According to optB86b-vdW, Zn2ScGaS5 (zinc scandium gallium sulfide) [R3m] has a ρ_calc of 3.66 g/cm3 and an energy above the convex hull of competing phases of 85 meV per atom. At the r²SCAN+U level, Dy5Mo2O12 [C2] shows a formation energy per atom of -3.4 eV atom⁻¹. At the r²SCAN level, Lu2Os2Si2C [C2/m] shows an electric field gradient (EFG) Vzz at carbon nuclei of -4.07 ×10²¹ V/m² and an EFG asymmetry parameter η at the C site of 0.30. At the PBEsol + spin-orbit coupling level, LaAu3In4 [P4/mmm] shows a resistivity temperature coefficient α at 300 K of 0.34 % per K, a ρ(77 K) of 5.0 uOhm cm, a ρ_wire (8 nm, 300 K, best of three axes) of 29 uOhm cm, a 300 K current-weighted mean free path of conduction electrons of 7.1 nm, a τ_Drude (300 K) of 8.7 fs and a κe (Wiedemann–Franz, 300 K) of 33 W/mK. According to r²SCAN+rVV10, Cs8AgCu16V7Se32 [P1] has a V/N of 26 Å³/atom. At the r²SCAN level, SrSn(PO4)2 [C2/c] shows a theoretical minimum direct band gap with spin-orbit coupling of 4.86 eV. According to r²SCAN+rVV10, C18H15Cl3CoN2 [P-1] has a N–H nearest-neighbor distance of 1.02 Å, a H–C nearest-neighbor distance of 1.08 Å, a N–C nearest-neighbor distance of 1.33 Å, a closest C–C contact distance of 1.37 Å, a N–Co nearest-neighbor distance of 2.02 Å and a Co–Cl nearest-neighbor distance of 2.23 Å. At the r²SCAN level, intermetallic La2Pd4AgSn3 [P-4m2] shows a partial DOS of La 5d states at EF per eV and La atom of 0.90, a partial DOS of La 4f states at EF per eV and La atom of 0.10, a partial DOS of Pd 4d states at EF per eV and Pd atom of 0.29, a partial DOS of Ag 4d states at EF per eV and Ag atom of 0.074, a partial DOS of Sn 5s states at EF per eV and Sn atom of 0.050 and a partial DOS of Sn 5p states at EF per eV and Sn atom of 0.67.